Calculated properties

YSe on AlN(0001) was studied in DFT (r2SCAN), where its interface energy equals 1.46 J/m².
Within DFT (r2SCAN), a TiGa3 contact to CdS(0001) is found to have an interface energy of 0.55 J/m².
a MgIn contact to CdSe(0001) was studied in DFT (r2SCAN), where its interface energy equals -0.87 J/m².
Ni2P on AlN(0001) was studied in DFT (r2SCAN), where its interface energy equals 1.83 J/m².
a V contact to c-BN(110) was studied in DFT (r2SCAN), where its interface energy equals 2.31 J/m².
Within DFT (r2SCAN), a HfNi2Ga contact to ZnSe(110) is found to have an interface energy of 0.48 J/m².
C49-TiSi2 on Si(001), with segregated Se was studied in DFT (r2SCAN), where its interface energy equals 1.21 J/m².
Within DFT (r2SCAN), a Ba contact to SiGe(100) is found to have an interface energy of -0.774 J/m².
Within DFT (r2SCAN), ReSi on O-terminated diamond(110) is found to have an interface energy of -1.27 J/m².
AuPb2 on 4H-SiC(000-1) was studied in DFT (r2SCAN), where its interface energy equals 1.83 J/m².
Within DFT (r2SCAN), a Ni3B contact to 6H-SiC(000-1) is found to have an interface energy of 1.38 J/m².
Within DFT (r2SCAN), a RhPb2 contact to Si(111) is found to have an interface energy of -0.05 J/m².
Within DFT (r2SCAN), an YSn3 contact to BeTe(001) is found to have an interface energy of -0.19 J/m².
Within DFT (r2SCAN), VB2 on AlGaN2(000-1) is found to have an interface energy of 2.25 J/m².
Within DFT (r2SCAN), ZrMo2 on AlGaN2(0001) is found to have an interface energy of 0.50 J/m².
Within DFT (r2SCAN), a Ti3Ir contact to CdSe(10-10) is found to have an interface energy of -0.16 J/m².
Within DFT (r2SCAN), a Gd3Si5 contact to Si(100), with Be segregated at the interface is found to have an interface energy of 1.06 J/m².
an IrSi contact to InAs(100) was studied in DFT (r2SCAN), where its interface energy equals 1.01 J/m².
Within DFT (r2SCAN), an InBi contact to AlN(0001) is found to have an interface energy of 1.96 J/m².
Within DFT (r2SCAN), a Zr2Si contact to AlN(0001) is found to have an interface energy of 1.90 J/m².
a TaRu contact to InAlP2(110) was studied in DFT (r2SCAN), where its interface energy equals 0.48 J/m².
Within DFT (r2SCAN), a PdSn3 contact to GaN(000-1) is found to have an interface energy of 1.27 J/m².
Within DFT (r2SCAN), Nb5Si3 on AlSb(110) is found to have an interface energy of 1.31 J/m².